Computed values

Task: estimate the r2SCAN meta-GGA result for a (1 0 0) slab of MgZnAlO2(BO3) [Pmc21, orthorhombic].
Answer: surface energy σ 1.2 J m⁻²

Task: estimate the r2SCAN+rVV10 with HSE06 band edges result for Fm-3m AgBr(110) on I-42d CuInSe2(110).
Answer: valence band offset Ev(AgBr) − Ev(CuInSe2) -0.756 eV and conduction band offset Ec(AgBr) − Ec(CuInSe2) 0.446 eV

Task: estimate the r2SCAN+rVV10 and r2SCAN result for CaAg2SnS4 [I-42m, tetragonal].
Answer: centre of the most intense infrared absorption band 223 cm⁻¹, intensity of the strongest IR band 642 km/mol, total infrared intensity 2142 km/mol and highest LO frequency of the IR-active modes 376 cm⁻¹

Task: estimate the r2SCAN with spin–orbit coupling result for Co5Pt [P4/mmm, tetragonal].
Answer: spin part of the magnetisation 1.64 T